Computed values

Crystal, Space group, System, Functional, "ωp,intra [eV]"
cubic AgTeS, No. 198, -, "r2SCAN, from the optical spectrum", 3.50
Mg6PdAl2, P-62m, "wavelength: 532, thickness: 10", "PBE, from the optical spectrum", 5.16
trigonal Ta₃Al₅C₂, No. 164, -, "r2SCAN, from the optical spectrum", 4.27
CaPdZn4, P-6m2, "wavelength: 532, thickness: 10", "PBEsol, from the optical spectrum", 6.09
AcTe2, P4/nmm, -, "r2SCAN+rVV10, from the optical spectrum", 4.66
Mg2Ru2Ge, P4/mbm, -, "r2SCAN, from the optical spectrum", 3.48
AuZn4Ga4, I4/mmm, -, "r2SCAN, from the optical spectrum", 9.44
tetragonal Mg₂PdIn₂, No. 123, -, "r2SCAN+rVV10, from the optical spectrum", 6.53
Y4NbTe5, I4/m, "wavelength: 633, thickness: 10", "r2SCAN, from the optical spectrum", 3.56
tetragonal SrZnSb₂, No. 139, -, "r2SCAN+rVV10, from the optical spectrum", 3.70
hexagonal CaPdP, No. 194, "wavelength: 620, thickness: 10", "r2SCAN, from the optical spectrum", 5.20
SrHgCl, P4/nmm, -, "r2SCAN+rVV10, from the optical spectrum", 3.97